Simulation summary

crystal; symmetry; theory; result
YO; P-3m1; DFT (r2SCAN); "unit cell volume (4 atoms) 75.60 Å³; volume per atom 18.90 Å³"
CsCl-type RuAl; -; DFT (LDA); "unit cell volume 25.95 Å³; number of formula units Z 1"
cubic Cs2LiAl3F12; P4332, cubic; r2SCAN0; "unit cell volume 949.7 Å³; number of atoms in the cell 72"
Pb2ZnTe3; P-3m1; DFT (r2SCAN); "unit cell volume (Z = 1) 185.1 Å³; volume per atom 30.84 Å³"
Ru; -; GFN1-xTB (tight binding); unit cell volume (2 atoms) 28.12 Å³
tetragonal NaIr2Si2; I4/mmm, tetragonal; DFT (r2SCAN); "unit cell volume 162.8 Å³; number of atoms in the cell 10"
NiCuAl2; P4/mmm; DFT (r2SCAN); unit cell volume (Z = 1) 49.08 Å³
hexagonal Si3P4; P63/m, hexagonal; DFT-PBE; "unit cell volume 306.4 Å³; number of atoms in the cell 14"